Calculated properties

PET-MAD-S 1.6+D3(BJ) (machine-learned potential) run on cubic InN finished: unit cell volume (8 atoms) = 123.6 Å³
vdW-DF3-opt1 run on rocksalt SSr in Fm-3m finished: unit cell volume (Z = 4) = 213.2 Å³
DFT (r2SCAN) run on La8SnZn2 in C2/m finished: unit cell volume (Z = 2) = 693.7 Å³
hybrid DFT (HSE06) run on Cl6Fr2InTl in Fm-3m finished: volume of the conventional unit cell = 1416 Å³, number of formula units Z = 4